DFT results

- VRuIrGa (space group F-43m): r²SCAN+SOC spin magnetization μ₀M 0.22 T
- YRu2 (space group Fd-3m): r²SCAN+SOC spin magnetization μ₀M 0.09 T
- MnPd15Sb4 (space group P4/mmm): r²SCAN+SOC spin magnetization μ₀M 0.18 T
- La3Fe2Si2N3 (space group I4/mmm): r²SCAN+SOC spin magnetization μ₀M 0.28 T
- TiMoTe3F (space group P3m1): r²SCAN+SOC spin magnetization μ₀M 0.09 T
- Fe3AuO (space group Cmcm): r²SCAN+SOC spin magnetization μ₀M 1.80 T
- MnGaGe (space group I4/mmm): r²SCAN+SOC spin magnetization μ₀M 0.75 T; vs measured: MnGaGe (P4/nmm): saturation magnetisation 0.417 T (293 K)
- LaRu3Ga2 (space group P6/mmm): r²SCAN+SOC spin magnetization μ₀M 0.26 T
- Ag6CuF8 (space group C2/m): r²SCAN+SOC spin magnetization μ₀M 0.05 T
- CoRh4Pt (space group P4/mmm): r²SCAN+SOC spin magnetization μ₀M 0.51 T
- Ni5PdPt6 (space group Immm): r²SCAN+SOC spin magnetization μ₀M 0.51 T
- VFe2Pd (space group P4/mmm): r²SCAN+SOC spin magnetization μ₀M 0.62 T